trigonal MgZnO<sub>2</sub> [P3m1, No. 156]
functional: SevenNet-l3i5 (machine-learned potential)
volume of the conventional unit cell: 197.2 Å³
number of formula units Z: 4